First-principles data

LiLaZnAs2 [P3m1]
functional: r2SCAN+rVV10
formation energy: -1.08 eV per atom